{"compound": "BiOF", "space_group": "P3m1", "method": "vdW-DF3-opt2", "volume of the unit cell (3 atoms) [Å³]": 50.70}
{"compound": "Ag5CoO4", "space_group": "Pmn21", "method": "PBE+U", "volume of the unit cell (20 atoms) [Å³]": 312.2}
{"compound": "tetragonal In2AuCuZr2", "space_group": "P-4m2", "method": "r2SCAN", "volume of the unit cell [Å³]": 127.8, "number of formula units Z": 1}
{"compound": "trigonal GaSb3N3As", "space_group": "P3m1", "method": "SCAN", "volume of the unit cell (8 atoms) [Å³]": 156.7}